Computed values

When Ti₃VIn₂ (space group P3̄m1) is calculated with r2SCAN meta-GGA, the unscreened Drude plasma energy is 2.13 eV, the minimum unscreened plasma energy over polarizations is 1.89 eV, the lowest plasmon energy ħω_pl is 14.56 eV, the solar absorptance of an opaque sample is 47 %, the light transmittance τ_v of a 10 nm layer is 21 % and the hyperbolic window width is 0.00 eV.